Compound & Symmetry & Method & Incompressibility [GPa] \\
\hline
Ti3Ir2Ga3 & P-62m & PBEsol & 164 \\